{"compound": "WCo5", "space_group": "P-62m", "system": "(10-10) surface, 7.5 Å film", "method": "PBEsol+DMFT", "electronic heat capacity coefficient [mJ/(mol K²)]": 85.26}
{"compound": "FePO4F", "space_group": "C2/c", "method": "r2SCAN+U", "constant-volume heat capacity (Cv, 50 K) [J/(mol K)]": 18.9, "constant-volume heat capacity (Cv, 100 K) [J/(mol K)]": 53.2, "constant-volume heat capacity (Cv, 200 K) [J/(mol K)]": 99.4, "constant-volume heat capacity (Cv, 298 K) [J/(mol K)]": 124.6, "constant-volume heat capacity (Cv, 600 K) [J/(mol K)]": 156.1, "constant-volume heat capacity (Cv, 1000 K) [J/(mol K)]": 167.3}
{"compound": "AuMn2Ti3", "space_group": "P4/mmm", "method": "r²SCAN", "E_coh per atom [eV per atom]": 4.23, "DOS(EF) [per eV per atom]": 0.77, "Sommerfeld constant without mass enhancement [mJ/(mol K²)]": 10.92, "D_calc [g/cm3]": 8.10, "DFT+SOC formation energy [eV per atom]": -0.257}
{"compound": "Ba2Cu3O5", "space_group": "Immm", "method": "r²SCAN", "constant-volume heat capacity (Cv, 50 K) [J/(mol K)]": 50, "constant-volume heat capacity (Cv, 100 K) [J/(mol K)]": 117, "constant-volume heat capacity (Cv, 200 K) [J/(mol K)]": 190, "constant-volume heat capacity (Cv, 298 K) [J/(mol K)]": 218, "constant-volume heat capacity (Cv, 600 K) [J/(mol K)]": 241, "constant-volume heat capacity (Cv, 1000 K) [J/(mol K)]": 246}
{"compound": "Zn3BeS4", "space_group": "I-42m", "method": "r²SCAN", "entropy of lattice vibrations at 50 K [J/(mol K)]": 16.8, "entropy of lattice vibrations at 100 K [J/(mol K)]": 57.6, "entropy of lattice vibrations at 200 K [J/(mol K)]": 140.0, "entropy of lattice vibrations at 298 K [J/(mol K)]": 204.0, "entropy of lattice vibrations at 600 K [J/(mol K)]": 332.0, "entropy of lattice vibrations at 1000 K [J/(mol K)]": 432.0}
{"compound": "GeP", "space_group": "P-3m1", "method": "r2SCAN+rVV10", "energy above hull (E_hull) [meV/atom]": 22, "E_coh per atom [eV per atom]": 3.80, "DOS(EF) [per eV per atom]": 0.03, "Sommerfeld constant without mass enhancement [mJ/(mol K²)]": 0.12, "D_calc [g/cm3]": 3.94, "experimental value": "GeP (tetragonal high-pressure phase (distorted NaCl), quenched, I4mm): density = 4.9 g/cm³ (X-ray density)"}
{"compound": "Rh3Te2", "space_group": "P2_1/m", "method": "r²SCAN", "energy above hull (E_hull) [meV/atom]": 9, "E_coh per atom [eV per atom]": 4.48, "DOS(EF) [per eV per atom]": 0.39, "Sommerfeld constant without mass enhancement [mJ/(mol K²)]": 4.55, "D_calc [g/cm3]": 9.33, "DFT+SOC formation energy [eV per atom]": -0.294}
{"compound": "Np2AcO8", "space_group": "C2/m", "method": "r²SCAN", "energy above hull (E_hull) [meV/atom]": 69, "E_coh per atom [eV per atom]": 6.16, "DOS(EF) [per eV per atom]": 0.66, "Sommerfeld constant without mass enhancement [mJ/(mol K²)]": 17.2, "D_calc [g/cm3]": 7.79, "DFT+SOC formation energy [eV per atom]": -3.021}
{"compound": "Pd5Pt2Cu4", "space_group": "C2/m", "method": "r²SCAN", "energy above hull (E_hull) [meV/atom]": 30, "E_coh per atom [eV per atom]": 4.40, "DOS(EF) [per eV per atom]": 0.93, "Sommerfeld constant without mass enhancement [mJ/(mol K²)]": 24.2, "D_calc [g/cm3]": 12.82, "DFT+SOC formation energy [eV per atom]": -0.086}
{"compound": "LaAu2Ga2", "space_group": "I4/mmm", "method": "r²SCAN", "energy above hull (E_hull) [meV/atom]": 32, "E_coh per atom [eV per atom]": 4.02, "DOS(EF) [per eV per atom]": 0.42, "Sommerfeld constant without mass enhancement [mJ/(mol K²)]": 4.95, "D_calc [g/cm3]": 10.58, "DFT+SOC formation energy [eV per atom]": -0.759}
{"compound": "Tb3Ni19B10", "space_group": "C2/m", "method": "r²SCAN", "energy above hull (E_hull) [meV/atom]": 11, "DOS(EF) [per eV per atom]": 0.52, "Sommerfeld constant without mass enhancement [mJ/(mol K²)]": 39.0, "D_calc [g/cm3]": 8.70}
{"compound": "Ta2Ti3C4", "space_group": "P-3m1", "method": "r2SCAN, harmonic", "r2SCAN first phonon gap ω_top/ω_bottom (no gap = 1)": 1.16, "zero-point energy (ZPE) calculated with r2SCAN [meV/atom]": 75.3, "S_vib(298 K, r2SCAN) [J/(mol K)]": 145.8}
{"compound": "InIr2Y2", "space_group": "C2/c", "method": "r²SCAN", "energy above hull (E_hull) [meV/atom]": 0.0, "E_coh per atom [eV per atom]": 5.83, "DOS(EF) [per eV per atom]": 0.72, "Sommerfeld constant without mass enhancement [mJ/(mol K²)]": 8.50, "D_calc [g/cm3]": 10.36, "DFT+SOC formation energy [eV per atom]": -0.842}
{"compound": "Au3Bi4O12", "space_group": "Im-3", "method": "r²SCAN", "energy above hull (E_hull) [meV/atom]": 23, "E_coh per atom [eV per atom]": 3.57, "DOS(EF) [per eV per atom]": 0.15, "Sommerfeld constant without mass enhancement [mJ/(mol K²)]": 6.5, "D_calc [g/cm3]": 9.47, "DFT+SOC formation energy [eV per atom]": -0.669}
{"compound": "Cu5Pd4", "space_group": "Immm", "method": "r²SCAN", "energy above hull (E_hull) [meV/atom]": 30, "E_coh per atom [eV per atom]": 4.08, "DOS(EF) [per eV per atom]": 0.37, "Sommerfeld constant without mass enhancement [mJ/(mol K²)]": 7.92, "D_calc [g/cm3]": 10.47}
{"compound": "U3O10H2", "space_group": "P-1", "method": "r²SCAN", "constant-volume heat capacity (Cv, 50 K) [J/(mol K)]": 57, "constant-volume heat capacity (Cv, 100 K) [J/(mol K)]": 134, "constant-volume heat capacity (Cv, 200 K) [J/(mol K)]": 225, "constant-volume heat capacity (Cv, 298 K) [J/(mol K)]": 273, "constant-volume heat capacity (Cv, 600 K) [J/(mol K)]": 328, "constant-volume heat capacity (Cv, 1000 K) [J/(mol K)]": 350}
{"compound": "AlScSi2", "space_group": "I-4m2", "method": "r²SCAN", "energy above hull (E_hull) [meV/atom]": 148, "E_coh per atom [eV per atom]": 4.56, "DOS(EF) [per eV per atom]": 0.36, "Sommerfeld constant without mass enhancement [mJ/(mol K²)]": 3.44, "D_calc [g/cm3]": 3.38}
{"compound": "VMo3", "space_group": "Immm", "method": "r²SCAN", "energy above hull (E_hull) [meV/atom]": 2, "E_coh per atom [eV per atom]": 5.49, "DOS(EF) [per eV per atom]": 0.48, "Sommerfeld constant without mass enhancement [mJ/(mol K²)]": 4.48, "D_calc [g/cm3]": 9.38}
{"compound": "Al2AuCuO4", "space_group": "P-6m2", "method": "r²SCAN", "constant-volume heat capacity (Cv, 50 K) [J/(mol K)]": 22.4, "constant-volume heat capacity (Cv, 100 K) [J/(mol K)]": 52.0, "constant-volume heat capacity (Cv, 200 K) [J/(mol K)]": 108.0, "constant-volume heat capacity (Cv, 298 K) [J/(mol K)]": 143.2, "constant-volume heat capacity (Cv, 600 K) [J/(mol K)]": 181.6, "constant-volume heat capacity (Cv, 1000 K) [J/(mol K)]": 192.8}
{"compound": "V6GeAs", "space_group": "Pm-3", "method": "r²SCAN", "energy above hull (E_hull) [meV/atom]": 0.0, "E_coh per atom [eV per atom]": 4.81, "DOS(EF) [per eV per atom]": 0.98, "Sommerfeld constant without mass enhancement [mJ/(mol K²)]": 18.56, "D_calc [g/cm3]": 7.15}
{"compound": "ZnNiZr", "space_group": "P-62m", "method": "r²SCAN", "energy above hull (E_hull) [meV/atom]": 0.0, "E_coh per atom [eV per atom]": 4.39, "DOS(EF) [per eV per atom]": 0.65, "Sommerfeld constant without mass enhancement [mJ/(mol K²)]": 4.62, "D_calc [g/cm3]": 7.74}
{"compound": "W3Ti", "space_group": "C2/m", "method": "PBEsol+DMFT", "electronic heat capacity coefficient [mJ/(mol K²)]": 7.496}
{"compound": "Fe2Ge", "space_group": "P-62m", "method": "PBEsol+DMFT", "electronic heat capacity coefficient [mJ/(mol K²)]": 108.63}
{"compound": "U2K3CsTe6", "space_group": "C2/m", "method": "r2SCAN+rVV10", "energy above hull (E_hull) [meV/atom]": 9, "E_coh per atom [eV per atom]": 3.77, "DOS(EF) [per eV per atom]": 0.18, "Sommerfeld constant without mass enhancement [mJ/(mol K²)]": 5.0, "D_calc [g/cm3]": 5.27, "DFT+SOC formation energy [eV per atom]": -1.243}
{"compound": "BaMnAs2O8", "space_group": "C2/m", "method": "r2SCAN+U", "entropy of lattice vibrations at 50 K [J/(mol K)]": 22, "entropy of lattice vibrations at 100 K [J/(mol K)]": 67, "entropy of lattice vibrations at 200 K [J/(mol K)]": 158, "entropy of lattice vibrations at 298 K [J/(mol K)]": 235, "entropy of lattice vibrations at 600 K [J/(mol K)]": 408, "entropy of lattice vibrations at 1000 K [J/(mol K)]": 551}
{"compound": "CsNiC2N2Br", "space_group": "I4/mmm", "method": "r²SCAN", "constant-volume heat capacity (Cv, 50 K) [J/(mol K)]": 51.1, "constant-volume heat capacity (Cv, 100 K) [J/(mol K)]": 84.0, "constant-volume heat capacity (Cv, 200 K) [J/(mol K)]": 120.4, "constant-volume heat capacity (Cv, 298 K) [J/(mol K)]": 137.2, "constant-volume heat capacity (Cv, 600 K) [J/(mol K)]": 154.0, "constant-volume heat capacity (Cv, 1000 K) [J/(mol K)]": 163.1}
{"compound": "AuPd", "space_group": "Pmmn", "system": "on the lattice of AuCu", "method": "PBEsol+DMFT", "electronic heat capacity coefficient [mJ/(mol K²)]": 2.340}
{"compound": "Ir2Ru", "space_group": "P-3m1", "method": "r2SCAN, quasi-harmonic to first order, at constant pressure, with the electrons' part, if any", "Cp(300 K) from r2SCAN [J/(mol K)]": 74.1}
{"compound": "WMgHoLiN4", "space_group": "Pc", "method": "r2SCAN, harmonic, at constant volume", "r2SCAN harmonic phonon heat capacity at 298 K [J/(mol K)]": 145.6}
{"compound": "rutile HfO2", "space_group": "P4_2/mnm", "method": "r2SCAN, harmonic", "r2SCAN first phonon gap ω_top/ω_bottom (no gap = 1)": 1.04, "zero-point energy (ZPE) calculated with r2SCAN [meV/atom]": 65.0, "S_vib(298 K, r2SCAN) [J/(mol K)]": 61.2, "experimental value": "HfO2 (monoclinic, P21/c): standard entropy = 59 J/(mol K)"}
{"compound": "CoNb2", "space_group": "I4/mcm", "method": "PBEsol+DMFT", "electronic heat capacity coefficient [mJ/(mol K²)]": 7.167}
{"compound": "AuYSe2", "space_group": "Pmn2_1", "method": "r2SCAN+rVV10", "entropy of lattice vibrations at 50 K [J/(mol K)]": 39.2, "entropy of lattice vibrations at 100 K [J/(mol K)]": 82.0, "entropy of lattice vibrations at 200 K [J/(mol K)]": 141.2, "entropy of lattice vibrations at 298 K [J/(mol K)]": 178.8, "entropy of lattice vibrations at 600 K [J/(mol K)]": 247.2, "entropy of lattice vibrations at 1000 K [J/(mol K)]": 298.0}